First-principles data

r2SCAN gives orthorhombic NbNi3 in Fmmm, #69 an aggregate shear-wave velocity VS of 3.218 km/s and an elastic-constant Debye temperature TD of 467.8 K. r2SCAN shifted to the HSE06 gap gives tetragonal Sr2YCu3O6 in P4/mmm, #123 a real part of the refractive index at 589 nm with the electric field perpendicular to c of 2.41 and a refractive index nc at 589 nm of 2.00. SevenNet-l3i5 (machine-learned potential) gives Y3HfO in Pm-3m a wavenumber of the lowest-lying optical phonon at the Brillouin zone centre (negative if imaginary) of 80.04 cm-1. r2SCAN predicts that tetragonal Nb4Mo in I4/m, #87 has a stiffness matrix element C16 of -21.0 GPa. r2SCAN predicts that orthorhombic Cu2ZnAl2 in Pmmn, #59 has a volume per atom of 14 A^3/atom. r2SCAN+rVV10 predicts that orthorhombic EuYAuTe3 in Cmcm, #63 has an unsigned on-site spin magnetic moment (Eu, w/ SOC) of 6.90 μ_B and a net spin magnetic moment including spin–orbit interaction of 6.98 μB per formula unit. r2SCAN+rVV10 predicts that Ba2HgO2At2 in C2/m has a mean net atomic charge of Ba from Bader analysis of 1.52 e, a mean net atomic charge of Hg from Bader analysis of 0.76 e, a mean net atomic charge of O from Bader analysis of -1.21 e and a mean net atomic charge of At from Bader analysis of -0.69 e. PBEsol predicts that ZrWGe2Si2 in C2/m (at 2.5 GPa) has a near-Fermi-level density of states (DOS, window half-width ≈ 0.2 eV) of 0.305 states/eV per atom. r2SCAN predicts that tetragonal BaGaAl in P4/nmm, #129 has a Ga NQCC (absolute value) of 0.933 MHz, a highest-frequency Ga NQR line of 0.467 MHz, an Al-site Vzz of -1.65 ×10²¹ V/m², an asymmetry parameter of the electric field gradient at Al of 0.00, an Al NQCC (absolute value) of 5.85 MHz and a highest-frequency Al NQR line of 1.76 MHz. r2SCAN+rVV10 predicts that monoclinic NbSnSe4 in C2/m, #12 (remark: doubtful: it includes the strain energy of another functional's geometry) has a formation energy per atom of -0.6 eV per atom. HSE06 predicts that tetragonal MnRh2Al3 in P4/mmm, #123 (remark: doubtful: it includes the strain energy of another functional's geometry) has a formation energy per atom of -0.9 eV per atom. HSE06 + SOC gives holes in orthorhombic perovskite YScO3 a Seebeck coefficient S at T = 900 K and doping concentration 1e+18 cm⁻³ of 767 μV/K, a Seebeck coefficient S at T = 900 K and doping concentration 1e+19 cm⁻³ of 569 μV/K, a Seebeck coefficient S at T = 900 K and doping concentration 1e+20 cm⁻³ of 373 μV/K and a Seebeck coefficient S at T = 900 K and doping concentration 1e+21 cm⁻³ of 194 μV/K. rev-vdW-DF2 predicts that a freestanding sheet of monoclinic ordered Hf0.25Zr0.75S2 in P2/m, #10 (1L) has a VBM depth below vacuum of 6.6 eV. r2SCAN+rVV10 predicts that orthorhombic ordered LaSe0.75S0.25 in Cmmm, #65 has an absorption cross section per unit volume of a small sphere in water from 400 to 700 nm of 38 μm²/μm³ and an absorption cross section per unit volume of a small sphere in water from 700 to 1350 nm of 14 μm²/μm³. r2SCAN predicts that tetragonal Na2CdSnSe4 in I-4, #82 (constrained to the Na2CdSnS4 lattice) has a wavenumber of the lowest-lying optical phonon at the Brillouin zone centre (negative if imaginary) of 16.95 cm-1, an orientationally averaged electronic relative permittivity εr,∞ of 4.960, a zero-frequency electronic refractive index (directional average) of 2.227 and a ne − no of 0.033. HSE06 predicts that neutral Te on the Bi site in a sheet of SiBiTe3 (30-atom cell, μi = μi(pure element)) (remark: doubtful: it includes the strain energy of another functional's geometry) has a formation energy E_f of 2.0 eV. r2SCAN+rVV10 predicts that orthorhombic Cs2ZrAs2 in Ibam, #72 has an average electron effective mass of 1.40 mₑ. r2SCAN predicts that orthorhombic BaB2O4 in Pbcn, #60 has a static εr of 7. In the lab, BaB2O4 (β, R3c) shows a static permittivity of 8.1 (single crystal, along c, unclamped (constant stress)). r2SCAN+U predicts that orthorhombic MgV4O10 in Amm2, #38 has a shear modulus of 24 GPa and an elastic modulus (E) of 65 GPa. HSE06+BSE gives BaCaAl4O8 in Pm (-2.25% biaxial strain in the (100) plane, other dimensions held) a binding energy of the first direct exciton of 0.838 eV, a photon energy of the first optically allowed exciton resonance of 5.477 eV, a reflectivity R(λ = 589 nm) of 9.466 % and a real part of the complex refractive index at 589 nm of 1.889. r2SCAN+rVV10 gives the 119Sn Mössbauer spectrum of tetragonal Ca2SnAs2 in P4/mbm, #127 a Sn IS vs. CaSnO3 or SnO2 of 2.40 mm/s, a tin quadrupole splitting Δ of 0.70 mm/s, a Sn-site Vzz of -8.40 ×10²¹ V/m² and an asymmetry parameter of the electric field gradient at Sn of 0.00. r2SCAN+U predicts that triclinic Fe7Ti5O18 in P1, #1 has a distance to the convex hull of 11 meV per atom and a density of 4.83 g cm⁻³. r2SCAN gives MnRh4Zn5 in C2/m a stiffness matrix element C44 of 43.4 GPa, a stiffness matrix element C55 of 82.8 GPa, a stiffness matrix element C66 of 93.7 GPa, a stiffness matrix element C15 of 44.8 GPa, a stiffness matrix element C25 of -17.4 GPa and a stiffness matrix element C35 of -24.1 GPa. r2SCAN+U predicts that triclinic MgFe4(PO4)4 in P1, #1 has an average atomic basin volume of magnesium from Bader analysis of 5.3 Å³, an average atomic basin volume of iron from Bader analysis of 10.9 Å³, an average atomic basin volume of phosphorus from Bader analysis of 2.8 Å³ and an average atomic basin volume of oxygen from Bader analysis of 17.2 Å³. r2SCAN gives rhombohedral WAl5 in R32, #155 (uniaxial strain ∥ [1-100]: +3.6%, transverse dimensions constant) a mean nearest-neighbour (NN) spacing of 2.725 Å, a shortest W–X distance (X in the first shell) of 2.722 Å and a first-shell W bond distance (max.) of 2.934 Å. r2SCAN gives tetragonal ZnAl2GeN4 in I-42m, #121 (for T = 600 K) a median mean free path of heat-carrying phonons of 120 nm, a median phonon group velocity (heat-carrying modes) of 4.8 km/s and a median lifetime of heat-carrying phonons of 23 ps. r2SCAN+rVV10 gives trigonal Bi2B9S9 in P-3m1, #164 a density of 3.86 g cm⁻³, a ΔE vs. competing phases of 31 meV per atom and a cohesive energy Ec of 4.89 eV per atom. r2SCAN+rVV10 predicts that monoclinic Ni4Al in C2/m, #12 has a near-Fermi-level density of states (DOS, window half-width ≈ 0.4 eV) of 1.255 states/eV per atom. PBEsol predicts that Pt3Ni4 in R3 (remark: without LO-TO splitting) has a maximum zone-center phonon frequency (no LO-TO splitting) of 234 cm-1. r2SCAN gives rhombohedral K2BaBe2F8 in R-3m, #166 a n(K 3p) per atom summed over filled states of 6.0, a mean energy of the filled potassium 3p states measured from the valence band edge of -9.10 eV, a n(Ba 5p) per atom summed over filled states of 5.9, a mean energy of the filled barium 5p states measured from the valence band edge of -8.18 eV, a n(F 2p) per atom summed over filled states of 5.7 and a mean energy of the filled fluorine 2p states measured from the valence band edge of -1.14 eV. r2SCAN+rVV10 gives orthorhombic LiBaDyTe3 in Cmcm, #63 a me* along a of 0.26 mₑ, an electron effective mass along the b axis of 0.55 mₑ and an effective mass of electrons along the crystallographic c axis of 0.74 mₑ. r2SCAN predicts that trigonal EuGaSnH in P3m1, #156 has a formation energy per atom of -0.6 eV per atom.